Computed values

Ba2NiMnClF7 (P21/m)
functional: r²SCAN+U
mean-field estimate of the ordering temperature: 131 K
Curie–Weiss temperature: -93 K

GdBe2B4O8(BO3) (Pna21)
functional: DFT (r2SCAN)
mean-field estimate of the ordering temperature: 0.32 K
Curie–Weiss temperature: 0.32 K

SrLaMnTiO6 (P1)
functional: r²SCAN+U
mean-field estimate of the ordering temperature: 49 K
Curie–Weiss temperature: 10 K
energy span of the magnon dispersion: 11 meV
maximum magnon velocity: 4.0 km/s
lowest spin-wave speed c_min: 0.27 km/s

BaGdAuSe3 (Cmcm)
functional: r²SCAN+rVV10
mean-field estimate of the ordering temperature: 2.0 K
Curie–Weiss temperature: -2.3 K

NH4NiMoSe4 (P1)
functional: r²SCAN+rVV10
mean-field estimate of the ordering temperature: 73 K
Curie–Weiss temperature: -31 K
energy span of the magnon dispersion: 48 meV
maximum magnon velocity: 26 km/s

VF4 (Pbam)
functional: r²SCAN+U+rVV10
mean-field estimate of the ordering temperature: 41 K
Curie–Weiss temperature: 41 K
energy span of the magnon dispersion: 43 meV
spin wave stiffness parameter D_sw: 2.3 meV Å²
exchange stiffness constant A_ex: 0.02 pJ/m

VOF2 (P1)
functional: r²SCAN+U
mean-field estimate of the ordering temperature: 282 K
Curie–Weiss temperature: 244 K
energy span of the magnon dispersion: 231 meV

BaMnSn2Se4 (Cmcm)
functional: DFT (r2SCAN)
mean-field estimate of the ordering temperature: 163 K
Curie–Weiss temperature: -190 K

La5Mo2O12 (P1)
functional: DFT (r2SCAN)
mean-field estimate of the ordering temperature: 502 K
Curie–Weiss temperature: -231 K
energy span of the magnon dispersion: 320 meV

BaGdAuSe2S (Cmcm)
functional: r²SCAN+rVV10
mean-field estimate of the ordering temperature: 1.7 K
Curie–Weiss temperature: -2.7 K

BaV4O9 (P2/c)
functional: r²SCAN+U
mean-field estimate of the ordering temperature: 115 K
Curie–Weiss temperature: 50 K
energy span of the magnon dispersion: 105 meV
maximum magnon velocity: 9.1 km/s

CsMnN2 (Cmce)
functional: DFT (r2SCAN)
mean-field estimate of the ordering temperature: 732 K
Curie–Weiss temperature: -197 K
energy span of the magnon dispersion: 489 meV

KCaFeCl5 (C2/c)
functional: r²SCAN+U+rVV10
mean-field estimate of the ordering temperature: 1.3 K
Curie–Weiss temperature: -1.4 K
energy span of the magnon dispersion: 0.20 meV

MnSn5Se6 (C2/m)
functional: r²SCAN+rVV10
mean-field estimate of the ordering temperature: 21 K
Curie–Weiss temperature: -36 K
energy span of the magnon dispersion: 2.9 meV

Li2MnV(PO4)2(OH)2 (P-1)
functional: r²SCAN+U
mean-field estimate of the ordering temperature: 81 K
Curie–Weiss temperature: 64 K
energy span of the magnon dispersion: 31 meV
maximum magnon velocity: 0.90 km/s

V2Si4O11 (P-1)
functional: r²SCAN+U
mean-field estimate of the ordering temperature: 33 K
Curie–Weiss temperature: 26 K
energy span of the magnon dispersion: 16 meV
maximum magnon velocity: 1.3 km/s

V4Ru5Pd (P4/mmm)
functional: DFT (r2SCAN)
mean-field estimate of the ordering temperature: 170 K
Curie–Weiss temperature: 170 K
energy span of the magnon dispersion: 322 meV

Tl3CrS3 (P21/m)
functional: r²SCAN+rVV10
mean-field estimate of the ordering temperature: 212 K
Curie–Weiss temperature: 212 K
energy span of the magnon dispersion: 58 meV
expt.: Tl3CrS3 (phase not stated): Curie-Weiss temperature = 55.3 K (powder, magnetic susceptibility)

YCoSi (Pnma)
functional: DFT (r2SCAN)
mean-field estimate of the ordering temperature: 317 K
Curie–Weiss temperature: -224 K

Na3Ca2WO6 (C2/m)
functional: r²SCAN+U
mean-field estimate of the ordering temperature: 6.4 K
Curie–Weiss temperature: -6.6 K
energy span of the magnon dispersion: 3.4 meV
maximum magnon velocity: 3.3 km/s
lowest spin-wave speed c_min: 0.22 km/s

CdNiGa4O8 (R3m)
functional: r²SCAN+U
mean-field estimate of the ordering temperature: 13 K
Curie–Weiss temperature: -29 K

RhPd7Pt4 (P-3m1)
functional: DFT (r2SCAN)
mean-field estimate of the ordering temperature: 679 K
Curie–Weiss temperature: 493 K
energy span of the magnon dispersion: 862 meV

Ti4Co2In5 (P2/m)
functional: DFT (r2SCAN)
mean-field estimate of the ordering temperature: 364 K

YCo2NiGa4 (R-3m)
functional: DFT (r2SCAN)
mean-field estimate of the ordering temperature: 326 K
Curie–Weiss temperature: -72 K
energy span of the magnon dispersion: 230 meV

Sc4BiSb2 (I-42d)
functional: DFT (r2SCAN)
mean-field estimate of the ordering temperature: 761 K
Curie–Weiss temperature: 761 K
energy span of the magnon dispersion: 863 meV

Sc4As3 (I-43d)
functional: DFT (r2SCAN)
mean-field estimate of the ordering temperature: 574 K
Curie–Weiss temperature: 574 K
energy span of the magnon dispersion: 782 meV

Bi2AuF12 (P-1)
functional: r²SCAN+rVV10
mean-field estimate of the ordering temperature: 30 K
Curie–Weiss temperature: -22 K